First-principles data

Formula	Space group	Functional	Remark	Result
ScAl5	Cmmm	DFT-r2SCAN	-	volume of the conventional unit cell (Z = 2) 202.0 Å³
Ag6In2H	Fm-3m	DFT-r2SCAN	-	volume of the conventional unit cell 601.6 Å³; number of formula units Z 4
Au2SnO4	P-1	r2SCAN+rVV10	-	volume of the conventional unit cell 92.54 Å³; number of atoms in the cell 7; volume per atom 13.22 Å³
body-centered cubic Ir	-	DFT-PBE	-	volume of the conventional unit cell (2 atoms) 30.19 Å³
YZnAl	P63/mmc	DFT-r2SCAN	-	volume of the conventional unit cell (Z = 2) 124.0 Å³; volume per atom 20.66 Å³
Ca2Al2In	Immm	DFT-HSE06	-	volume of the conventional unit cell (10 atoms) 262.2 Å³; volume per atom 26.22 Å³
HgO	Pm-3m	DFT-r2SCAN	-	volume of the conventional unit cell 26.44 Å³; number of atoms in the cell 2; volume per atom 13.22 Å³
V2CrAu	P4/mmm	DFT-PBEsol	-	volume of the conventional unit cell 54.02 Å³; number of formula units Z 1; volume per atom 13.51 Å³
Sr3SiO	Imma	PET-OMat-S+D3(BJ) (machine-learned potential)	-	volume of the conventional unit cell 502.2 Å³; number of atoms in the cell 20; volume per atom 25.11 Å³
MgHg2Zn3Te6	P3m1	DFT-HSE06	-	volume of the conventional unit cell (12 atoms) 382.7 Å³; volume per atom 31.90 Å³
BaSr6Mg2	C2/m	DFT-r2SCAN	-	volume of the conventional unit cell (18 atoms) 887.6 Å³
PuAl3	Pm-3m	DFT-HSE06	doubtful: the cells may be in different spin or electronic states, so their differences needn't come from the stated change	volume of the conventional unit cell (4 atoms) 77.76 Å³
Sr2Au3In4Sn	P-4m2	DFT-r2SCAN	-	volume of the conventional unit cell (Z = 1) 257.1 Å³; volume per atom 25.71 Å³
In4B2N3As3	P3m1	DFT-PBEsol	-	volume of the conventional unit cell 198.9 Å³; number of atoms in the cell 12
Ni2In3Sb	Fmm2	SevenNet-0 (machine-learned potential)	-	volume of the conventional unit cell (24 atoms) 457.7 Å³; volume per atom 19.07 Å³
WAlCrN3	R32	DFT-PBEsol	-	volume of the conventional unit cell (hexagonal axes, Z = 6) 321.2 Å³; volume per atom 8.923 Å³
NbV5In2	P-4m2	DFT-r2SCAN	-	volume of the conventional unit cell 132.4 Å³; number of formula units Z 1
Li3MnRhO6	C2	r2SCAN+U	-	volume of the conventional unit cell (Z = 2) 208.6 Å³
CsSbO2	C2/c	r2SCAN+rVV10	-	volume of the conventional unit cell (Z = 4) 369.3 Å³
GeSiN2O	Cc	MACE-MPA-0 (machine-learned potential)	-	volume of the conventional unit cell 264.5 Å³; number of formula units Z 4
chalcopyrite AgInSe2	-	DFT (LDA)	-	volume of the conventional unit cell (Z = 4) 435.1 Å³
Ni5Ge	Cmmm	MACE-MPA-0 (machine-learned potential)	-	volume of the conventional unit cell (Z = 2) 134.7 Å³; volume per atom 11.23 Å³
MnFe2Al	Fm-3m	DFT-PBEsol	not the ground state	volume of the conventional unit cell 175.7 Å³; number of atoms in the cell 16; volume per atom 10.98 Å³
wurtzite GaAs	-	PBE+D4	-	volume of the conventional unit cell (4 atoms) 90.90 Å³